Simulation summary

NbNiS2 (P21/c, #14) was studied in r2SCAN+rVV10, where its layer exfoliation energy equals 24.1 meV Å⁻², its E_exf equals 68 meV per atom, its work function of the layer equals 5.23 eV, its layer thickness between outermost atomic planes equals 3.89 Å and its interlayer distance in the bulk crystal equals 6.16 Å.

Within r2SCAN+U, MgNiO2 (P4/mmm, #123) (temperature: 300) is found to have a four-phonon scattering fraction for heat-carrying modes at 300 K from the Boltzmann transport equation with r2SCAN+U of 7.1 % and a r2SCAN+U BTE phonon MFP at 50% thermal conductivity accumulation at 300 K of 288.3 nm.

The (11-20) surface plane of AsSn2Te (R3m, #160) (4.1 Å slab) was studied in GGA-PBEsol, where its near-Fermi-level density of states (DOS, window half-width ≈ 0.2 eV) equals 0.295 states/eV per atom.

Within r²SCAN, Zr3Ti2Rh3 (Immm) is found to have a Vzz at the Ti nucleus of -2.00 ×10²¹ V/m², an asymmetry parameter η of the Ti EFG tensor of 0.08, a magnitude of the Ti quadrupole coupling constant of 11.9 MHz and a frequency of the uppermost Ti NQR line of 2.55 MHz.

Within HSE, CuPt2Se4 (P2/m) is found to have a theoretical band gap of 0.44 eV.

Within r²SCAN, CoPt2Rh6 (C2/m, #12) is found to have a N(EF) including spin-orbit coupling of 1.19 per eV per atom and a cohesive energy with SOC of 5.17 eV/atom.

Mg3NiO4 (Cmmm, #65) was studied in r2SCAN+U, where its conduction-band effective mass along c equals 2.4 m0 and its electron mass parallel to the a-axis equals 3.5 m0.

Mg2Al2S3Te2 (P-3m1) (at 3 GPa) was studied in HSE06+D3, where its atomic volume equals 22.3 Å³/atom.

Electrons in defect chalcopyrite HgGa2S4 (I-4) was studied in HSE06+SOC, where its Seebeck coefficient S at T = 600 K and doping concentration 1e+18 cm⁻³ equals -392 μV K⁻¹, its Seebeck coefficient S at T = 600 K and doping concentration 1e+19 cm⁻³ equals -203 μV K⁻¹ and its Seebeck coefficient S at T = 600 K and doping concentration 1e+20 cm⁻³ equals -67 μV K⁻¹.

BaF9Mn2Tl3 (P-3m1, #164) was studied in r2SCAN+U, where its electron DOS mass mde equals 1.3 m0, its Nc at 300 K equals 3.6e+19 cm^-3, its energy distance to the next-lowest conduction band with the same spin orientation equals 0.75 eV, its valence-band density-of-states effective mass equals 47 m0, its effective density of states in the valence band at 300 K equals 8.2e+21 cm^-3 and its separation of the two highest valence bands in the VBM spin channel equals 0.00 eV.

Within GGA-PBEsol, Al6CuNiPt2 (P3m1, #156) (remark: without LO-TO splitting) is found to have a highest Γ-point phonon frequency of 378 1/cm.

F6HoTl (R-3, #148) was studied in r²SCAN, where its me* (∥ ab) equals 0.85 m0 and its conduction-band effective mass along c equals 0.81 m0.